According to r2SCAN, EuTaO2N in P4/mbm, No. 127 (remark: the magnetic order is undecided) has a magnetic moment per atom of 0.00 μB per atom.